C49-TiSi2 contact on InAlAs2 (001) by r²SCAN with HSE06 band edges (remark: this method failed a lab check: a barrier's change between two contacts on one III–V crystal; this method failed a lab check: a barrier's change between two nitrides or other such compounds on Si or Ge) => electron barrier 0.50 eV, hole barrier 0.86 eV